Calculated properties

Formula  Symmetry  Theory  Cell volume (hexagonal axes, 30 atoms) [Å³]  Volume per atom [Å³]
rhombohedral BaRuPb$_{2}$O$_{6}$  R-3  OFR2  468.5  15.62